Simulation summary

Compound; Space group; Functional; Remark; Result
La-In compound La3In2; I4/mmm, no. 139; AM05; -; cell volume (10 atoms) 303.8 Å³
CuSrSbTe3; P21/m, no. 11; r2SCAN+rVV10; -; "cell volume (Z = 2) 366.2 Å³; volume per atom 30.52 Å³"
Pb3MgS4; P4/mmm; r²SCAN; -; "cell volume (8 atoms) 198.8 Å³; volume per atom 24.85 Å³"
titanium gold carbide (Ti3Au2C2); P63mc, no. 186; r²SCAN; -; "cell volume 188.2 Å³; number of formula units Z 2; volume per atom 13.44 Å³"
Mo-Ni compound MoNi4; I4/m, no. 87; MACE-MPA-0 (machine-learned potential); -; "cell volume (10 atoms) 117.7 Å³; volume per atom 11.77 Å³"
O1-CoO2; -; r²SCAN; -; "cell volume 30.66 Å³; number of formula units Z 1"
potassium sodium arsenide (K2NaAs); F-43m, no. 216; HSE; -; cell volume (Z = 4) 464.0 Å³
GaInSTe; P3m1, no. 156; rVV10; -; "cell volume 117.4 Å³; number of formula units Z 1; volume per atom 29.36 Å³"
La-Cu-Mg compound La2Cu2Mg; Immm, no. 71; r²SCAN; -; "cell volume 240.0 Å³; number of formula units Z 2; volume per atom 24.00 Å³"
Mg-Au-Zn compound Mg4Au5Zn; P4/mmm, no. 123; r²SCAN; -; "cell volume 171.0 Å³; number of formula units Z 1"
Pt8In; I4/mmm; PET-MAD-S 1.6 (machine-learned potential); -; cell volume (18 atoms) 283.3 Å³
hafnium titanium silicide (HfTi3Si8); C222, no. 21; PET-OMat-S (machine-learned potential); -; "cell volume 352.8 Å³; number of formula units Z 2; volume per atom 14.70 Å³"
rubidium sodium cadmium fluoride (RbNaCdF6); P312, no. 149; DFT-LDA; doubtful: it relaxed to a cell whose proportions differ from the given one's by over 8%; "cell volume 152.8 Å³; number of atoms in the cell 9"
silver lead nitride (AgPbN); P63mc, no. 186; GGA-PBEsol; -; cell volume (Z = 2) 105.6 Å³
potassium copper cobalt sulfide (K2Cu4Co2S5); I4/mmm, no. 139; r²SCAN; -; "cell volume 461.5 Å³; number of formula units Z 2"
LiRb2AsF6; Fm-3m, no. 225; r2SCAN+D3(BJ)-ATM; -; "cell volume 575.9 Å³; number of atoms in the cell 40"
vanadium chromium sulfide (V4CrS4); I4/m, no. 87; PET-OMat-S (machine-learned potential); -; "cell volume 251.9 Å³; number of formula units Z 2"
NaH; Fm-3m; GGA-PBEsol; -; "cell volume 110.2 Å³; number of formula units Z 4; volume per atom 13.78 Å³"
titanium cobalt germanide (TiCoGe); P-6m2, no. 187; PET-OMat-S (machine-learned potential); -; cell volume (Z = 1) 41.23 Å³
Sr2Ag; Pnma; r²SCAN; -; "cell volume (12 atoms) 461.0 Å³; volume per atom 38.41 Å³"
Pt4SeS3; P-4m2, no. 115; r²SCAN; -; cell volume (8 atoms) 155.0 Å³
Y-Zr-Rh compound YZr2Rh; P4mm, no. 99; SCAN; -; cell volume (Z = 1) 88.94 Å³
CdSb2S4; C2/m, no. 12; HSE; -; "cell volume 394.5 Å³; number of atoms in the cell 14; volume per atom 28.18 Å³"
cubic YOH; F-43m, no. 216; SG4; -; "cell volume 143.5 Å³; number of formula units Z 4; volume per atom 11.96 Å³"